RuP4 (C2221); DFT-PBE; magnetic moment 0.00 μB per formula unit
C15 ZrCr2 (Fd-3m); PBE0 (remark: in its own antiferromagnetic order); magnetic moment 0.00 μB per formula unit
Ag2GeTe3 (Cc); r2SCAN+rVV10; magnetic moment 0.00 μB per formula unit
MgTa3C4 (Pm-3m); DFT-PBEsol; magnetic moment 0.00 μB per formula unit
CsCuAlF6 (Pnma); r2SCAN+U; magnetic moment 0.00 μB per formula unit
La2Rh4In3 (Cmce); DFT-r2SCAN; magnetic moment 0.00 μB per formula unit
CdZn4Cl10 (C2/m); r2SCAN+rVV10; magnetic moment 0.00 μB per formula unit
Ba2SnCl6 (P-62m); r2SCAN+rVV10; magnetic moment 0.00 μB per formula unit
Ta2MnB2 (P4/mbm); DFT-r2SCAN; magnetic moment 0.00 μB per formula unit
CePd2In (Fm-3m); DFT-PBEsol; magnetic moment 0.32 μB per formula unit
Rb3KMn2O6 (P63/mcm); PBE+U (remark: another spin order may be lower); magnetic moment 6.0 μB per formula unit
Gd7Cu16ZnO32 (P2); DFT-r2SCAN (remark: the magnetic order is undecided); magnetic moment 56.0 μB per formula unit